First-principles data

According to r2SCAN, Cu2FeLa8 (#12) has a maximum sphere-projected spin moment of 0.90 Bohr magnetons.
According to r2SCAN, GdBi2O4Cl (P4/mmm) has a maximum sphere-projected spin moment of 6.89 Bohr magnetons.
At the r²SCAN+U level, suzukiite (BaO7Si2V) shows a maximum sphere-projected spin moment of 0.71 Bohr magnetons.
At the r2SCAN level, CCuFeLa (#129) shows a maximum sphere-projected spin moment of 1.36 Bohr magnetons.
According to r2SCAN, CdCe2Pt2 (#127) has a maximum sphere-projected spin moment of 0.85 Bohr magnetons and an altermagnetic stabilisation energy, min E_other − min EAM of -40 meV per magnetic atom.
According to r2SCAN, Ti3CuZn2 (P4/mmm) has a maximum sphere-projected spin moment of 0.78 Bohr magnetons.